Task: estimate the RPBE result for AlCoCu (I4mm).
Answer: volume of the unit cell 74.20 Å³ and number of atoms in the cell 6

Task: estimate the BEEF-vdW result for GeLiP (R3m).
Answer: volume of the unit cell (hexagonal axes) 212.8 Å³, number of formula units Z 3 and volume per atom 23.65 Å³